Computed values

## Ti5NbC4 in C2/m
r2SCAN results
ωp: 2.45 eV
RMS Fermi velocity: 2.26 ×10⁵ m/s
resistivity–mean free path product (ρλ): 21.9 ×10⁻¹⁶ Ω m²
minimum plasma frequency: 1.93 eV
largest principal plasma frequency: 2.92 eV
resistivity scaling figure of merit ρλ for the best axis: 15.2 ×10⁻¹⁶ Ω m²

## Pd8PTe2 in C2/m
r2SCAN results
ρλ along the worst axis: 28.4 ×10⁻¹⁶ Ω m²

## CaPdPtGe2 in P4/nmm
r2SCAN results
ωp: 4.94 eV
RMS Fermi velocity: 6.39 ×10⁵ m/s
resistivity–mean free path product (ρλ): 13.2 ×10⁻¹⁶ Ω m²
minimum plasma frequency: 3.04 eV
largest principal plasma frequency: 5.66 eV
resistivity scaling figure of merit ρλ for the best axis: 9.93 ×10⁻¹⁶ Ω m²

## BaPuO4(OH)·H2O in P-1
r2SCAN results
net spin moment: 0.0 Bohr magnetons per atom

## Au2InSn in P-6m2, 1 + 1 superlattice
MS0 results
average DOS within approximately ±0.4 eV of the Fermi level: 0.314 states/eV per atom

## Ba4Au3Ge20 in Pm-3n
r2SCAN results
electron occupation of the 5p subshell per barium atom: 6.0
occupied Ba 5p band centre relative to EF: -14.30 eV
electron occupation of the 5d subshell per gold atom: 9.6
occupied Au 5d band centre relative to EF: -4.71 eV
electron occupation of the 4s subshell per germanium atom: 1.4
occupied Ge 4s band centre relative to EF: -8.72 eV

## cubic perovskite BaNbO3 in Pm-3m, at 300 K
r2SCAN results
wavenumber below which vibrational modes carry 50% of the heat current: 83 1/cm
wavenumber below which vibrational modes carry 90% of the heat current: 325 1/cm

## NiMoF6 in R-3
r²SCAN+U results
rms thermal displacement of Ni atoms parallel to c at 298 K: 0.083 angstrom
√⟨u_⊥c²⟩ of Ni at 298 K: 0.090 angstrom
rms thermal displacement of Mo atoms parallel to c at 298 K: 0.077 angstrom
√⟨u_⊥c²⟩ of Mo at 298 K: 0.083 angstrom
rms thermal displacement of F atoms parallel to c at 298 K: 0.121 angstrom
√⟨u_⊥c²⟩ of F at 298 K: 0.114 angstrom